{"compound": "monoclinic Mn3Cr5O16", "space_group": "Cm, monoclinic", "method": "r²SCAN+U", "calculated bandgap energy [eV]": 0.00}
{"compound": "trigonal Ga3PAs2", "space_group": "P3m1, trigonal", "system": "[0001] axis strained by +1.5%, remaining dimensions unchanged", "method": "RS-DDH", "calculated bandgap energy [eV]": 1.20}
{"compound": "trigonal HgZn2SSe2", "space_group": "P3m1, trigonal", "method": "MS-B86bl", "mean atomic volume [A^3/atom]": 24.2}
{"compound": "monoclinic In5GaS7", "space_group": "P2_1/m, monoclinic", "method": "r2SCAN meta-GGA", "gallium electric field gradient (Vzz) [×10²¹ V/m²]": 2.36, "EFG asymmetry parameter η at the Ga site": 0.20, "absolute value of eQV_zz/h at the gallium nucleus [MHz]": 9.74, "highest ν_NQR(Ga) [MHz]": 4.90}